Simulation summary

According to r²SCAN, HgTl (space group Pm-3m, No. 221) has a unit cell volume (Z = 1) of 56.32 Å³.